When Cs3RbF [P21/c] is calculated with r2SCAN+rVV10, the cell volume per atom is 82.4 A^3/atom.
When cubic NbRuFeIn [No. 216] is calculated with AM05, the cell volume per atom is 14.8 A^3/atom.